Formula & Space group & Method & Result \\
\hline
Zr$_5$Rh$_4$Cu & P4/mmm & r²SCAN & unit-cell volume 175.6 Å³; number of formula units Z 1 \\
SrCa$_3$Sn$_2$O$_8$ & Pm & LDA & unit-cell volume 182.9 Å³; number of formula units Z 1; volume per atom 13.07 Å³ \\